Computed values

Q: What does r2SCAN+U give for WMoF$_{6}$ in P2/c?
A: The calculated density is 5.75 g/cm3.